{"compound": "(110) Cu6NbS8Ta surface", "space_group": "P-4m2, #115", "system": "a half layer of Cu termination above 4 S, from the bulk band edges", "method": "HSE06", "surface ionization energy [eV]": 5.3}
{"compound": "CaAlB3O7", "space_group": "Cmme", "system": "(110) surface, ending in half a plane of BO over O, from the bulk band edges", "method": "r2SCAN", "surface ionization energy [eV]": 8.3}
{"compound": "(100) BaCaP2Zn surface", "space_group": "Cmc2_1, #36", "system": "BaCaP2Zn termination above BaCaP2Zn, from the bulk band edges", "method": "r2SCAN+rVV10", "surface ionization energy [eV]": 3.7}
{"compound": "(10-1) C16H36Ag2N4O5 surface", "space_group": "C2, #5", "system": "H (out of 3 H) termination above H (out of CH3O), C, CH2O (out of CH3O), 2 H, 2 H (out of 3 H) and O, from the bulk band edges", "method": "r2SCAN+rVV10", "surface ionization energy [eV]": 5.0}
{"compound": "(10-1) FeLi3O7Si2 surface", "space_group": "P2_1, #4", "method": "r2SCAN", "surface ionization energy [eV]": 6.7}
{"compound": "(100) ordered Cd0.75Zn0.25O surface", "space_group": "Pmn2_1, #31", "system": "CdZnO2 termination above O, from the bulk band edges", "method": "HSE06", "surface ionization energy [eV]": 6.9}
{"compound": "BaHfN2", "space_group": "P4/nmm", "system": "(100) surface, ending in BaHfN2 over BaHfN2, from the bulk band edges", "method": "HSE06", "surface ionization energy [eV]": 3.3}
{"compound": "(100) spinel MnO4Rh2 surface", "system": "a half layer of Mn termination above 2 O, from the bulk band edges", "method": "HSE06", "surface ionization energy [eV]": 5.3}